With r²SCAN+rVV10, we obtain for the Mössbauer signal from 121Sb nuclei in trigonal RaCd<sub>2</sub>Sb<sub>2</sub> [P-3m1] an isomer shift against InSb (Sb) of 0.75 mm/s, a quadrupole coupling (Sb) of 2.27 mm/s, a field gradient Vzz (Sb) of -5.17 ×10²¹ V/m² and a field gradient's asymmetry (Sb) of 0.00.

With DFT (r2SCAN), we obtain for the Mössbauer signal from 121Sb nuclei in rhombohedral Ag<sub>6</sub>SbF<sub>12</sub> [R-3] an isomer shift against InSb (Sb) of 9.42 mm/s, a quadrupole coupling (Sb) of -0.13 mm/s, a field gradient Vzz (Sb) of 0.30 ×10²¹ V/m² and a field gradient's asymmetry (Sb) of 0.00.

Calculations on the Mössbauer signal from 121Sb nuclei in orthorhombic TiPd<sub>8</sub>Sb<sub>2</sub> [Immm] with DFT (r2SCAN) yield an isomer shift against InSb (Sb) of 1.62 mm/s, a quadrupole coupling (Sb) of 1.03 mm/s, a field gradient Vzz (Sb) of -2.36 ×10²¹ V/m² and a field gradient's asymmetry (Sb) of 0.26.

With DFT (r2SCAN), we obtain for the 121Sb Mössbauer spectrum of Pd5Bi2Sb2 [C2/m] an isomer shift against InSb (Sb) of -0.91 mm/s, a quadrupole coupling (Sb) of 3.27 mm/s, a field gradient Vzz (Sb) of -7.46 ×10²¹ V/m² and a field gradient's asymmetry (Sb) of 0.80.

With r²SCAN+rVV10, we obtain for the Mössbauer signal from 121Sb nuclei in hexagonal RbHgSb [P6<sub>3</sub>/mmc] an isomer shift against InSb (Sb) of 0.10 mm/s, a quadrupole coupling (Sb) of 14.42 mm/s, a field gradient Vzz (Sb) of -32.9 ×10²¹ V/m² and a field gradient's asymmetry (Sb) of 0.00.

Calculations on the Mössbauer signal from 121Sb nuclei in hexagonal Y<sub>6</sub>PtSb<sub>2</sub> [P-62m] with r²SCAN+rVV10 yield an isomer shift against InSb (Sb) of 1.75 mm/s, a quadrupole coupling (Sb) of 1.26 mm/s, a field gradient Vzz (Sb) of -2.89 ×10²¹ V/m² and a field gradient's asymmetry (Sb) of 0.00.

With r²SCAN+rVV10, we obtain for the 121Sb Mössbauer spectrum of RbCdSbS3 [P21/m] an isomer shift against InSb (Sb) of -6.66 mm/s, a quadrupole coupling (Sb) of 10.48 mm/s, a field gradient Vzz (Sb) of -23.9 ×10²¹ V/m² and a field gradient's asymmetry (Sb) of 0.05.

Calculations on the Mössbauer signal from 121Sb nuclei in monoclinic Rb<sub>4</sub>AgAuSb<sub>2</sub> [C2/m] with r²SCAN+rVV10 yield an isomer shift against InSb (Sb) of 1.05 mm/s, a quadrupole coupling (Sb) of 5.10 mm/s, a field gradient Vzz (Sb) of -11.6 ×10²¹ V/m² and a field gradient's asymmetry (Sb) of 0.71.